DFT results

Crystal & Symmetry & Case & Method & Result \\
\hline
Rh$_3$Mn$_2$In & P4/mmm & +1.6% uniaxial strain along [001], other dimensions held & GGA-PBEsol & ΔE vs. the undeformed cell 2.994 meV atom⁻¹; σ$_{uniaxial}$ (tensile > 0) 4.113 GPa \\
CaPtGe2 & Immm & - & r²SCAN & C$_{11}$ 162 GPa; C$_{12}$ 44.6 GPa; C$_{13}$ 69.2 GPa; C$_{22}$ 226 GPa; C$_{23}$ 61.9 GPa; C$_{33}$ 162 GPa \\
Cu$_2$Ca$_2$SbP & P$\bar{6}$m2 & - & r²SCAN & number of electrons in occupied 3p states per P atom 4.7; occupied P 3p band centre relative to E$_F$ -3.79 eV \\
InPt$_4$Dy & F$\bar{4}$3m & - & r²SCAN & interband contribution to ε$_2$ at 3 eV 14; interband contribution to ε$_2$ at 5 eV 7.3 \\
CrZrSb & Pnma & - & r²SCAN & highest spin magnetic moment among all atomic sites 3.445 μB \\
(001)-oriented MnBaSb$_2$ surface & I4/mmm & top layer a half-occupied layer of Sb, then Ba & r2SCAN+rVV10 & directionally averaged tensile surface stress 0.1 N/m \\
ZrSrO$_3$ & Imma & - & GW (G₀W₀@r2SCAN) & computed minimum direct band gap 5.90 eV; QP weight at the VBM 0.77; CBM quasiparticle weight Z 0.82; computed SOC-corrected band gap 5.72 eV; computed lowest direct bandgap including spin-orbit interaction 5.89 eV \\
VBr$_3$ & P$\bar{1}$ & - & r2SCAN+U+rVV10 & net spin moment 0.50 μB/atom \\
Sn$_2$Ag$_7$Mg$_2$ & C2/m & - & r²SCAN & ρλ along the worst axis 20.4 ×10⁻¹⁶ Ω m² \\
PbCuLa & P6$_3$mc & - & HSE & density of states N(E) averaged over approximately E$_F$ ± 0.2 eV 0.141 states/eV per atom \\
Ra2CdMoO6 & Fm-3m & - & r²SCAN & computed lowest direct bandgap including spin-orbit interaction 2.86 eV \\
F-43m InAs(110) on Imma Zn2SnO4(010) [spinel (110)] & - & - & r2SCAN+rVV10 & interfacial work of separation 1.58 J m-2; d$_{min}$ (film–substrate) 2.11 Å; interface dipole 0.05 eV \\